PBE+D3 gives Th3P4-type La3Se4 a volume of the conventional unit cell (Z = 4) of 723.5 Å³.
DFT-r2SCAN gives Fe6InGa3Al2 (Cm, no. 8) (remark: doubtful) a unit cell volume of 327.7 Å³ and a number of formula units Z of 2.